Simulation summary

compound	space group	functional	result
β-indium sulfide	-	DFT (r2SCAN)	unit cell volume (80 atoms) 1925 Å³
BaBiClI5Li	P1	SevenNet-l3i5 (machine-learned potential)	unit cell volume 385.5 Å³; number of formula units Z 1; volume per atom 42.84 Å³
Li12Cu10Te11	P1	r2SCAN+rVV10	unit cell volume (33 atoms) 618.8 Å³
CoNa2O4Pb	C2/m	DFT-PBEsol	unit cell volume 195.4 Å³; number of atoms in the cell 16